Computed values

Ba2MgReN4 (P21/m)
functional: r2SCAN
ρλ along the worst axis: 51.6 ×10⁻¹⁶ Ω m²

Hf8MnCo2 (C2/m)
functional: r2SCAN
unscreened free-electron (Drude) plasma energy: 2.57 eV
unscreened plasma energy (minimum over polarisation directions): 2.37 eV
lowest volume plasmon energy Ep: 17.41 eV
solar energy absorption of an opaque layer: 45 %
VLT (10 nm film): 17 %
hyperbolic spectral bandwidth Δ(ħω): 0.00 eV

Fr₂RbBiH₂F₄ (I4/mmm)
functional: r2SCAN
average electron effective mass: 0.83 m_0

platinum tetrafluoride (Cmce)
functional: r2SCAN+SOC
r2SCAN band gap with spin-orbit coupling: 0.56 eV

Sc₃Rh₂Ag (P4/mmm)
functional: r2SCAN
hyperbolic spectral bandwidth Δ(ħω): 0.00 eV
interband ε2 averaged over 800–2500 nm: 29

W₂GeP (Cmm2)
functional: HSE06
average DOS within approximately ±0.4 eV of the Fermi level: 0.277 states/eV per atom

BaAg₂Ge₂ (I4/mmm)
functional: r2SCAN
percent change in lattice parameter a per 1% change in volume: 0.37
Δc/c0 in percent at a ΔV/V0 of 1%: 0.27

Ti₅NbRu₆ (Immm)
functional: r2SCAN
formation energy per atom: -0.7 eV per atom

LaNb₂Fe₉ (R3̄m)
functional: r2SCAN
5d orbital population per La atom (occupied states): 2.8
occupied La 5d band center relative to the Fermi level: -2.64 eV
4f orbital population per La atom (occupied states): 0.3
occupied La 4f band center relative to the Fermi level: -1.66 eV
4d orbital population per Nb atom (occupied states): 4.3
occupied Nb 4d band center relative to the Fermi level: -2.53 eV

YZr₂N₃ (I4/mmm)
functional: r2SCAN
formation energy per atom: -1.9 eV per atom

Ba₂LaBiO₆ (C2/m), Hᵢ
functional: r2SCAN with HSE06 band edges
remark: further charges may be stable
charge-state transition level (+/-) referenced to the VBM: 2.85 eV
charge-state transition level (+/-) under the CBM: 0.65 eV

HfPTe (Immm)
functional: r2SCAN
formation energy per atom: -1.0 eV per atom

Fr₂KYbCl₆ (Fm3̄m)
functional: r2SCAN+rVV10
Yb spin moment magnitude (with SOC): 0.82 μB
net spin magnetisation including spin-orbit coupling: 0.91 μB per formula unit

LaPd₃ in contact with diamond(001)
functional: r2SCAN with HSE06 band edges
remark: this method failed its lab check
electron Schottky barrier: 4.16 eV
hole Schottky barrier: 1.14 eV

Sr₄P₂O(001)/BaSe(100) heterojunction
functional: r2SCAN+rVV10 with HSE06 band edges
valence band offset Ev(Sr₄P₂O) − Ev(BaSe): 1.08 eV
conduction band offset Ec(Sr₄P₂O) − Ec(BaSe): 0.319 eV

Co₃Cu (P4/mmm)
functional: r2SCAN
formation energy per atom: 0.1 eV per atom